Computed values

r²SCAN run on YZn3 (Pnma) finished: conventional cell volume (16 atoms) = 288.5 Å³
GAM run on RbFeS2 (C2/c) finished: conventional cell volume (Z = 4) = 449.3 Å³, volume per atom = 28.08 Å³
vdW-DF2 run on monoclinic Cu2Ni3Sn2 (C2/m) finished: conventional cell volume (Z = 2) = 253.0 Å³
BEEF-vdW run on orthorhombic TaCu2 (Immm) finished: conventional cell volume (Z = 2) = 85.90 Å³
LDA run on trigonal HfRuBr6 (P-31m) finished: conventional cell volume = 211.8 Å³, number of atoms in the cell = 8
r²SCAN run on tetragonal Ta3O2 (P4/mmm) finished: conventional cell volume = 72.20 Å³, number of formula units Z = 1
r²SCAN run on monoclinic MgTa3H5 (Cm) finished: conventional cell volume (18 atoms) = 170.1 Å³
r²SCAN run on monoclinic AgIn2Te3I (Cm) finished: conventional cell volume = 524.6 Å³, number of atoms in the cell = 14, volume per atom = 37.47 Å³